Computed values

Crystal  Symmetry  Method  Remark  Result
hexagonal SrNiO3  -  r2SCAN meta-GGA  without LO-TO splitting  top zone-centre optical mode 680 cm-1
Al4AsP3  P-43m, no. 215  GFN1-xTB (tight binding)  -  polycrystalline shear modulus in the Voigt-Reuss-Hill approximation 35.77 GPa; VRH Young's modulus 91.62 GPa; ω_max(Γ) of the simulation cell 379.9 cm-1; mixing enthalpy with respect to F-43m AlP and F-43m AlAs -21.69 meV per atom; Hill-averaged Poisson ratio 0.281; hardness (Vickers, empirical estimate) 5.401 GPa